According to r2SCAN meta-GGA, monoclinic Ba4SrIr (C2/m) has a unit-cell volume (Z = 4) of 1252 Å³. According to r2SCAN meta-GGA, tetragonal YBeAl2B (I4mm) has a unit-cell volume of 142.4 Å³, a number of formula units Z of 2 and a volume per atom of 14.24 Å³. According to r2SCAN+rVV10, CsSnSbSe3 (R3m) has a unit-cell volume (hexagonal axes, 18 atoms) of 623.0 Å³ and a volume per atom of 34.61 Å³. At the r2SCAN meta-GGA level, trigonal Ti3Ta2Nb3C4 (P3m1) shows a unit-cell volume of 163.7 Å³ and a number of atoms in the cell of 12. At the DFT (PBEsol) level, LiAuCo2O4 (C2/m) shows a unit-cell volume (Z = 2) of 164.0 Å³. According to GFN1-xTB (tight binding), ZrS2 (P42/nmc) has a unit-cell volume (6 atoms) of 125.7 Å³. At the PBE+D3(BJ) level, CuPt-ordered InGaSb2 (R3m) shows a unit-cell volume (hexagonal axes) of 382.9 Å³ and a number of formula units Z of 3. At the DFT (PBEsol) level, orthorhombic HfTaW2Si2 (Fmm2) shows a unit-cell volume of 370.5 Å³, a number of atoms in the cell of 24 and a volume per atom of 15.44 Å³. At the rev-vdW-DF2 level, orthorhombic NiNO2F6 (Cmmm) shows a unit-cell volume (Z = 2) of 234.5 Å³. At the DFT (PBEsol) level, Mg3Hf2TiIr3Ga3 (Imm2) shows a unit-cell volume of 374.0 Å³ and a number of formula units Z of 2. At the PET-OMat-S (machine-learned potential) level, monoclinic CsTaI6 (C2/m) shows a unit-cell volume of 846.6 Å³ and a number of atoms in the cell of 16. According to DFT (PBEsol), orthorhombic NiCoB2 (Pmn21) has a unit-cell volume of 61.88 Å³ and a number of atoms in the cell of 8. At the PET-MAD-S 1.6+D3(BJ) (machine-learned potential) level, triclinic C6H8O4 (P1) shows a unit-cell volume (18 atoms) of 157.6 Å³. At the r2SCAN meta-GGA level, orthorhombic Y3InGe2 (Pnma) shows a unit-cell volume (24 atoms) of 597.6 Å³. At the DFT (PBE) level, Mo (Im-3m) shows a unit-cell volume (2 atoms) of 31.52 Å³. According to HSE12s, tetragonal Al4Co5 (I4/mmm) (remark: doubtful) has a unit-cell volume (18 atoms) of 237.3 Å³.